* tetragonal MgTiZn2 in P4/mmm, #123: r2SCAN meta-GGA absorption cross section per particle volume (C_abs/V) for a small sphere immersed in water, 400 to 700 nm 11 μm²/μm³, absorption cross section per particle volume (C_abs/V) for a small sphere immersed in water, 700 to 1350 nm 5.6 μm²/μm³
* hexagonal ZrS2 in P6_3mc, #186, using the SnS2 cell parameters: HSE06+D3(BJ) calculated band gap E_g 1.81 eV [lab value: unstrained ZrS2 (C6, P-3m1): band gap 1.68 eV (indirect)]
* monoclinic CuSeO4 in P2_1/m, #11, (120) surface, O termination above O: r2SCAN meta-GGA depth of empty surface states below the conduction band minimum 0.38 eV, half the trace of the surface stress tensor (tensile positive) 0.9 N/m
* triclinic CoRe2O8·4H2O in P-1, #2: r2SCAN+U+rVV10 hull distance 0.0 meV/atom, theoretical density 4.16 g cm⁻³, E_form (SOC) -1.392 eV/atom [lab value: Co(ReO4)2(H2O)4 (phase not stated): density 3.9 g/cm³]
* hexagonal MgCu3Zn2 in P6_3/mmc, #194: r2SCAN meta-GGA Cu–Zn nearest-neighbor distance 2.44 Å, Mg–Cu nearest-neighbor distance 2.72 Å
* tetragonal CaTaRh2 in P4/mmm, #123, (001) surface, half a layer of Ca termination above Rh: r2SCAN meta-GGA surface energy 0.89 J m⁻²
* hexagonal SrAuSn in P-6m2, #187: r2SCAN meta-GGA width of the energy range where the principal components of Re ε differ in sign 0.20 eV, avg. Im ε_inter for λ from 800 to 2500 nm 11
* Zr8N5 in P-4m2: r2SCAN meta-GGA Fermi-surface rms of the electron group velocity 0.41 ×10⁶ m/s, logarithmic moment ω_ln of the Eliashberg function 25 meV, ħω̄_2 36 meV, λ⟨ω²⟩ 500 meV², median phonon energy weighted by α²F(ω)/ω 23 meV, maximum phonon energy 69 meV